Q: What does DFT (r2SCAN) give for ZrNb₂Al [P4/mmm, tetragonal]?
A: The average Bader charge of Zr is 0.97 e, the average Bader charge of Nb is -0.16 e and the average Bader charge of Al is -0.65 e.

Task: estimate the BEEF-vdW result for the (110) face of Ba₈Mg [I4/mmm, tetragonal] (film 10.1 angstroms in thickness).
Answer: density of states N(E) averaged over approximately EF ± 0.2 eV 1.939 states/eV per atom

Q: What does r2SCAN+rVV10 give for AcPS [Pnma]?
A: The hull distance is 0.0 meV per atom, the E_coh per atom is 5.39 eV/atom, the ρ_calc is 6.34 g/cc and the formation energy per atom including spin-orbit coupling is -1.900 eV/atom.

Task: estimate the DFT (r2SCAN) result for MgIn₂SnO₆ [R3, rhombohedral] (absolute temperature 600 K).
Answer: lattice thermal conductivity κL in the a direction 5.0 W/(m K), κ_lat (b axis) 5.0 W/(m K) and κph ∥ c 5.0 W/(m K)